First-principles data

BaPb2P2 (P63/mmc, no. 194) by r2SCAN+rVV10 -> unit cell volume 331.5 Å³, number of atoms in the cell 10
Cu3BiS4 (P-43m, no. 215) by PET-OMat-S (machine-learned potential) -> unit cell volume 164.9 Å³, number of formula units Z 1
In4As2Se3 (P3m1, no. 156) by r2SCAN+rVV10 -> unit cell volume (18 atoms) 495.7 Å³
MgY2Zn2Cd2 (P1, no. 1) by PET-OMat-S (machine-learned potential) -> unit cell volume 316.2 Å³, number of formula units Z 2
Zr3MoSi2 (Cmmm, no. 65) by PBEsol -> unit cell volume (12 atoms) 209.9 Å³, volume per atom 17.49 Å³
BaCu2Sn2 (I4/mmm, no. 139) by r2SCAN -> unit cell volume 239.2 Å³, number of atoms in the cell 10, volume per atom 23.92 Å³
Hg6Te5Se (Pm, no. 6) by PBEsol -> unit cell volume 405.4 Å³, number of atoms in the cell 12
Zr2Cu2Sn (P4/mbm, no. 127) by r2SCAN -> unit cell volume (10 atoms) 180.6 Å³, volume per atom 18.06 Å³
Ba6Pd2Cu (C2/m, no. 12) by r2SCAN+rVV10 -> unit cell volume 804.8 Å³, number of formula units Z 2, volume per atom 44.71 Å³
LiBe3CrS5 (P3m1, no. 156) by PBE -> unit cell volume (10 atoms) 149.8 Å³
LaCr2CmO6 (Pmc21, no. 26) by r2SCAN+U -> unit cell volume 233.0 Å³, number of atoms in the cell 20
HgZnSSe (P3m1, no. 156) by Stillinger-Weber (force field) -> unit cell volume (4 atoms) 96.05 Å³, volume per atom 24.01 Å³
GdAg3Si2 (P6/mmm, no. 191) by PBEsol -> unit cell volume 109.6 Å³, number of atoms in the cell 6
Y2Ni3Ge2 (C2/m, no. 12) by r2SCAN -> unit cell volume (14 atoms) 232.3 Å³
Ge2SSe (R-3m, no. 166) by PBE -> unit cell volume (hexagonal axes) 255.3 Å³, number of formula units Z 3, volume per atom 21.27 Å³
Hf4GaC3 (P63/mmc, no. 194) by r2SCAN -> unit cell volume (16 atoms) 229.9 Å³
Sr2ZrTiO6 (I4/m, no. 87) by rigid-ion Morse (force field) -> unit cell volume 262.0 Å³, number of formula units Z 2
LiAlF4 (R-3m) by PBE -> unit cell volume (hexagonal axes, Z = 3) 177.5 Å³
PbGeSi4N8 (I-4) by PBEsol -> unit cell volume 308.7 Å³, number of formula units Z 2, volume per atom 11.03 Å³
Ag2ZnSiS2Te2 (Fmm2, no. 42) by PBEsol -> unit cell volume 780.9 Å³, number of atoms in the cell 32
Ta2AuNiCu2In2 (P-4m2, no. 115) by PBEsol -> unit cell volume 125.2 Å³, number of formula units Z 1, volume per atom 15.65 Å³
B2 cesium bromide by PW91 -> unit cell volume (Z = 1) 83.94 Å³, volume per atom 41.97 Å³
MoW2Ge3Si3 (Amm2, no. 38) by PBEsol -> unit cell volume (Z = 4) 507.5 Å³
ZnWN2 (P63/mmc, no. 194) by r2SCAN -> unit cell volume 78.64 Å³, number of atoms in the cell 8
Mn2CrTe3 (P63/mcm, no. 193) by r2SCAN+rVV10 -> unit cell volume 284.3 Å³, number of formula units Z 2, volume per atom 23.69 Å³
Ca2Ge4As3P (Pm) by r2SCAN+rVV10 -> unit cell volume 217.4 Å³, number of atoms in the cell 10
Ru34AlO2 (P3m1) by r2SCAN -> unit cell volume 493.6 Å³, number of atoms in the cell 37
rock-salt hafnium carbide (Fm-3m, no. 225) by SCAN -> unit cell volume (Z = 4) 98.82 Å³, volume per atom 12.35 Å³
MgMn5Cr(PO4)6 (P1) by r2SCAN+U -> unit cell volume (Z = 1) 449.2 Å³
ordered Hf0.25Zr0.75O2 (P-4m2, no. 115) by PBE -> unit cell volume (12 atoms) 137.0 Å³
Zr4W (I4/m) by WC -> unit cell volume 208.0 Å³, number of atoms in the cell 10
Rb2LaBiTe4 (P2/m, no. 10) by r2SCAN -> unit cell volume 323.1 Å³, number of formula units Z 1, volume per atom 40.39 Å³